DFT results

| Formula | Space group | Method | N(E) within ~0.4 eV of EF [states/eV per atom] |
|---|---|---|---|
| Hf4AlP | I422, tetragonal | PBEsol | 0.500 |